Formula	Symmetry	Theory	Result
Sr₂HfSe₄	Pbam, orthorhombic	r2SCAN+rVV10	field gradient Vzz (Sr) -4.42 ×10²¹ V/m²; field gradient's asymmetry (Sr) 0.88; quadrupole coupling size (Sr) 32.6 MHz; highest NQR line (Sr) 5.07 MHz; field gradient Vzz (Hf) -20.7 ×10²¹ V/m²; field gradient's asymmetry (Hf) 0.30
SrSnSi	C2/m, monoclinic	r²SCAN	field gradient Vzz (Si) -2.75 ×10²¹ V/m²; field gradient's asymmetry (Si) 0.31
RbKGeBr₄	I4mm, tetragonal	r2SCAN+rVV10	field gradient Vzz (Rb) -1.18 ×10²¹ V/m²; field gradient's asymmetry (Rb) 0.00; quadrupole coupling size (Rb) 3.80 MHz; highest NQR line (Rb) 1.90 MHz; field gradient Vzz (K) -0.87 ×10²¹ V/m²; field gradient's asymmetry (K) 0.00
W₂MoTe₄S₂	P3m1, trigonal	r2SCAN+rVV10	field gradient Vzz (Mo) -4.08 ×10²¹ V/m²; field gradient's asymmetry (Mo) 0.00; quadrupole coupling size (Mo) 2.17 MHz; highest NQR line (Mo) 0.651 MHz
ZrMnCoP₂	I4̄m2, tetragonal	r²SCAN	field gradient Vzz (P) 4.71 ×10²¹ V/m²; field gradient's asymmetry (P) 0.59
Ti2AgIn3	P4/mmm	r²SCAN	field gradient Vzz (Ti) 3.43 ×10²¹ V/m²; field gradient's asymmetry (Ti) 0.00; quadrupole coupling size (Ti) 20.5 MHz; highest NQR line (Ti) 4.39 MHz; field gradient Vzz (Ag) 1.29 ×10²¹ V/m²; field gradient's asymmetry (Ag) 0.00
La₂Mg₃Rh₂	C2/m, monoclinic	r²SCAN	field gradient Vzz (La) -5.31 ×10²¹ V/m²; field gradient's asymmetry (La) 0.14; quadrupole coupling size (La) 26.5 MHz; highest NQR line (La) 5.66 MHz; field gradient Vzz (Rh) -9.09 ×10²¹ V/m²; field gradient's asymmetry (Rh) 0.53
RuIr₂Zn	P4/mmm, tetragonal	r²SCAN	field gradient Vzz (Ru) -4.20 ×10²¹ V/m²; field gradient's asymmetry (Ru) 0.00; quadrupole coupling size (Ru) 46.8 MHz; highest NQR line (Ru) 14.0 MHz; field gradient Vzz (Zn) -2.58 ×10²¹ V/m²; field gradient's asymmetry (Zn) 0.00
4H-SrMnO3	P63/mmc	r2SCAN+U	field gradient Vzz (Mn) -0.63 ×10²¹ V/m²; field gradient's asymmetry (Mn) 0.00; quadrupole coupling size (Mn) 5.04 MHz; highest NQR line (Mn) 1.51 MHz
KTl(BH₄)₂	R3̄m, rhombohedral	r²SCAN	field gradient Vzz (K) -0.134 ×10²¹ V/m²; field gradient's asymmetry (K) 0.00; quadrupole coupling size (K) 0.195 MHz; highest NQR line (K) 0.098 MHz; field gradient Vzz (Tl) 2.03 ×10²¹ V/m²; field gradient's asymmetry (Tl) 0.00
SbSCl	Pnma, orthorhombic	r2SCAN+rVV10	field gradient Vzz (Sb) -23.8 ×10²¹ V/m²; field gradient's asymmetry (Sb) 0.17; quadrupole coupling size (Sb) 313 MHz; highest NQR line (Sb) 93.2 MHz; field gradient Vzz (S) 5.86 ×10²¹ V/m²; field gradient's asymmetry (S) 0.91
Y₂CoIn	P4/mmm, tetragonal	r²SCAN	field gradient Vzz (In) -8.60 ×10²¹ V/m²; field gradient's asymmetry (In) 0.00; quadrupole coupling size (In) 161 MHz; highest NQR line (In) 26.8 MHz
C₁₈H₁₅Cl₆NO₅	P1, triclinic	r2SCAN+rVV10	field gradient Vzz (N) -10.3 ×10²¹ V/m²; field gradient's asymmetry (N) 0.21; quadrupole coupling size (N) 5.07 MHz; highest NQR line (N) 4.07 MHz
CaMgCu	P21/c	r²SCAN	field gradient Vzz (Ca) -1.78 ×10²¹ V/m²; field gradient's asymmetry (Ca) 0.83; quadrupole coupling size (Ca) 1.75 MHz; highest NQR line (Ca) 0.348 MHz; field gradient Vzz (Mg) 1.02 ×10²¹ V/m²; field gradient's asymmetry (Mg) 0.81
BaSrLuBiO₆	Pc, monoclinic	r²SCAN	field gradient Vzz (Ba) -6.99 ×10²¹ V/m²; field gradient's asymmetry (Ba) 0.34; quadrupole coupling size (Ba) 39.9 MHz; highest NQR line (Ba) 20.3 MHz; field gradient Vzz (Sr) -3.97 ×10²¹ V/m²; field gradient's asymmetry (Sr) 0.19
BaAs2O6	P-31m	r²SCAN	field gradient Vzz (Ba) -20.3 ×10²¹ V/m²; field gradient's asymmetry (Ba) 0.00; quadrupole coupling size (Ba) 116 MHz; highest NQR line (Ba) 58.1 MHz; field gradient Vzz (As) 0.78 ×10²¹ V/m²; field gradient's asymmetry (As) 0.00
C₄H₇N₂O₃PZn	P2₁2₁2₁, orthorhombic	r2SCAN+rVV10	field gradient Vzz (Zn) -0.84 ×10²¹ V/m²; field gradient's asymmetry (Zn) 0.42; quadrupole coupling size (Zn) 2.47 MHz; highest NQR line (Zn) 0.718 MHz; field gradient Vzz (P) -0.62 ×10²¹ V/m²; field gradient's asymmetry (P) 0.53
CsPOS2	Immm	r2SCAN+rVV10	field gradient Vzz (O) 11.1 ×10²¹ V/m²; field gradient's asymmetry (O) 0.81; quadrupole coupling size (O) 6.88 MHz; highest NQR line (O) 1.88 MHz; field gradient Vzz (S) 17.7 ×10²¹ V/m²; field gradient's asymmetry (S) 0.31
ScMnRu₂C	P4/mmm, tetragonal	r²SCAN	field gradient Vzz (C) -0.40 ×10²¹ V/m²; field gradient's asymmetry (C) 0.00
Rb₂BiMoO₄(PO₄)	Ibca, orthorhombic	r²SCAN	field gradient Vzz (Rb) -5.32 ×10²¹ V/m²; field gradient's asymmetry (Rb) 0.53; quadrupole coupling size (Rb) 17.2 MHz; highest NQR line (Rb) 8.98 MHz; field gradient Vzz (Bi) 5.37 ×10²¹ V/m²; field gradient's asymmetry (Bi) 0.80
La₃Al₂Ge₃	Cmcm, orthorhombic	r²SCAN	field gradient Vzz (Al) 1.00 ×10²¹ V/m²; field gradient's asymmetry (Al) 0.36; quadrupole coupling size (Al) 3.53 MHz; highest NQR line (Al) 1.03 MHz
Hf4VSn3	I4/mcm	r²SCAN	field gradient Vzz (Hf) -4.92 ×10²¹ V/m²; field gradient's asymmetry (Hf) 0.03; quadrupole coupling size (Hf) 401 MHz; highest NQR line (Hf) 85.9 MHz; field gradient Vzz (V) -3.55 ×10²¹ V/m²; field gradient's asymmetry (V) 0.00
LaAg2Zn5	Immm	r²SCAN	field gradient Vzz (La) -11.0 ×10²¹ V/m²; field gradient's asymmetry (La) 0.30; quadrupole coupling size (La) 54.5 MHz; highest NQR line (La) 11.6 MHz; field gradient Vzz (Ag) -5.22 ×10²¹ V/m²; field gradient's asymmetry (Ag) 0.07
cubic Mg₃N₂	-	r²SCAN	field gradient Vzz (Mg) -1.90 ×10²¹ V/m²; field gradient's asymmetry (Mg) 0.43; quadrupole coupling size (Mg) 9.16 MHz; highest NQR line (Mg) 2.66 MHz